Calculated properties

Within r2SCAN+rVV10, TbH2Br (R-3m) is found to have a density of 6.38 g/cm³ and an energy above competing phases of -18 meV/atom. VCoGe (Pnma) was studied in r²SCAN, where its density equals 7.81 g/cm³ and its cohesive energy equals 4.70 eV/atom. γ′-TaCo3 (-1% [001] uniaxial strain) was studied in GGA-PBEsol, where its density equals 12.89 g/cm³, its mean distance to the nearest neighbour equals 2.530 Å, its shortest distance from Ta to its first shell of neighbours equals 2.530 Å, its longest distance from Ta to its first shell of neighbours equals 2.547 Å and its mean transverse strain equals 0.336 %. As measured, unstrained TaCo3 (α, Cu3Au type, Pm-3m) has a density of 12.25 g/cm³ (X-ray density, metastable phase, X-ray diffraction). Within r²SCAN, DyAu2Si (Pnma) is found to have a density of 12.80 g/cm³, an energy above competing phases of 61 meV/atom and a states at Fermi level of 0.34 per eV per atom. Within GGA-PBEsol, KCr4S8 (P-6m2) is found to have a density of 3.16 g/cm³. Within r2SCAN+D4, (As4S4)2(SCl2) (P1) is found to have a density of 3.05 g/cm³ and an energy above competing phases of 115 meV/atom. LiReNF5 (P-1) was studied in r²SCAN, where its density equals 4.48 g/cm³ and its cohesive energy equals 4.55 eV/atom. SmRh6As4 (P-6m2) was studied in r²SCAN, where its density equals 10.29 g/cm³, its energy above competing phases equals 4 meV/atom and its states at Fermi level equals 0.50 per eV per atom. Ni5V2O8F4 (P-1) was studied in r2SCAN+rVV10, where its density equals 4.83 g/cm³, its energy above competing phases equals 34 meV/atom and its cohesive energy equals 5.26 eV/atom. Within r²SCAN, Ag3VO4 (C2/c) is found to have a density of 6.30 g/cm³, an energy above competing phases of -49 meV/atom and a cohesive energy of 4.34 eV/atom. PaOs4B4 (P4_2/n) was studied in GGA-PBEsol, where its density equals 15.42 g/cm³ and its states at Fermi level equals 0.49 per eV per atom. Within r²SCAN, Ba2BeO3 (Cmc2_1) is found to have a density of 4.87 g/cm³ and a cohesive energy of 5.49 eV/atom.